[DFT-r2SCAN] Ge3Sn (No. 164) (remark: metallic, and in good metals electrons carry most of the heat; the lattice part leaves out scattering by electrons, so may be too high): lowest ω_opt(Γ) (< 0 if imaginary) = 40.27 cm^-1, average lattice thermal conductivity at room temperature = 23.26 W/(m K), κL perpendicular to c at room temperature = 26.05 W/(m K), lattice thermal conductivity κL along c at room temperature = 17.70 W/(m K), lattice thermal conductivity (κxx + κyy + κzz)/3 at room temperature with one isotope per element = 25.49 W/(m K)
[SevenNet-0 (machine-learned potential)] Pt8Ir (No. 139): lowest ω_opt(Γ) (< 0 if imaginary) = 44.18 cm^-1
[DFT-r2SCAN] In2PAs (No. 156): lowest ω_opt(Γ) (< 0 if imaginary) = 47.69 cm^-1, average lattice thermal conductivity at room temperature = 37.56 W/(m K), κL perpendicular to c at room temperature = 37.59 W/(m K), lattice thermal conductivity κL along c at room temperature = 37.52 W/(m K), lattice thermal conductivity (κxx + κyy + κzz)/3 at room temperature with one isotope per element = 37.67 W/(m K)
[PET-OMat-S (machine-learned potential)] TaPd2 (Immm), +1.2% biaxial strain in the (001) plane: lowest ω_opt(Γ) (< 0 if imaginary) = 111.1 cm^-1
[PET-MAD-S 1.6 (machine-learned potential)] Hf2Si (dihafnium silicide) (No. 140), -2% uniaxial strain along [110]: lowest ω_opt(Γ) (< 0 if imaginary) = 100.6 cm^-1
[DFT-PBEsol] TlKGeCl6 (No. 216): lowest ω_opt(Γ) (< 0 if imaginary) = 17.80 cm^-1
[DFT-PBEsol] In3BP3Sb (Amm2): lowest ω_opt(Γ) (< 0 if imaginary) = 49.27 cm^-1, average lattice thermal conductivity at room temperature = 17.20 W/(m K), lattice thermal conductivity (κxx + κyy + κzz)/3 at room temperature with one isotope per element = 17.31 W/(m K)
[DFT-HSE06] BiSnIn2Ag (No. 156): lowest ω_opt(Γ) (< 0 if imaginary) = 54.66 cm^-1
[DFT-PBEsol] AuCl (gold(I) chloride) (No. 141), -1.5% biaxial strain in the (001) plane: lowest ω_opt(Γ) (< 0 if imaginary) = 35.00 cm^-1
[DFT-PBEsol] CaMgBa2Se4 (No. 10): lowest ω_opt(Γ) (< 0 if imaginary) = 53.06 cm^-1, mean high-frequency relative permittivity = 6.177, polarization-averaged long-wavelength refractive index = 2.485
[DFT-PBEsol] CaSrGe2Se4 (No. 10), -2.4% biaxial strain in the (001) plane: lowest ω_opt(Γ) (< 0 if imaginary) = 58.89 cm^-1, mean high-frequency relative permittivity = 10.70, polarization-averaged long-wavelength refractive index = 3.271
[rVV10] Sn2BiSbTe5 (R3m): lowest ω_opt(Γ) (< 0 if imaginary) = 22.34 cm^-1
[vdW-DF2] BaSbO3 (No. 148): lowest ω_opt(Γ) (< 0 if imaginary) = 24.06 cm^-1
[DFT-PBEsol] HfMnF6 (No. 148): lowest ω_opt(Γ) (< 0 if imaginary) = 19.71 cm^-1
[PET-OMat-S (machine-learned potential)] CrB-type YGe (No. 63), -1.2% uniaxial strain along [100]: lowest ω_opt(Γ) (< 0 if imaginary) = 100.7 cm^-1
[PET-OMat-S (machine-learned potential)] RhZrSc4 (No. 123): lowest ω_opt(Γ) (< 0 if imaginary) = 63.39 cm^-1
[DFT (LDA)] Sc2Sn2Te5 (No. 164): lowest ω_opt(Γ) (< 0 if imaginary) = 34.89 cm^-1
[MACE-MPA-0 (machine-learned potential)] Mo3Ti2Si3 (No. 72): lowest ω_opt(Γ) (< 0 if imaginary) = 111.0 cm^-1
[DFT-PBEsol] Cu2CdSnSeTe3 (Cm): lowest ω_opt(Γ) (< 0 if imaginary) = 42.23 cm^-1
[PET-MAD-S 1.6 (machine-learned potential)] Tl2H2I3Br (No. 42), +0.5% biaxial strain in the (001) plane: lowest ω_opt(Γ) (< 0 if imaginary) = 18.14 cm^-1
[DFT-HSE06] ZrScF6 (No. 225): lowest ω_opt(Γ) (< 0 if imaginary) = 63.42 cm^-1
[SevenNet-0+D3(BJ) (machine-learned potential)] Bi4Sb2Se4Te5 (No. 8): lowest ω_opt(Γ) (< 0 if imaginary) = 27.78 cm^-1
[DFT-r2SCAN] CuPdLa2Ge2 (No. 187): lowest ω_opt(Γ) (< 0 if imaginary) = 42.14 cm^-1
[DFT-HSE06] AuNi3Ca2 (No. 166): lowest ω_opt(Γ) (< 0 if imaginary) = 103.2 cm^-1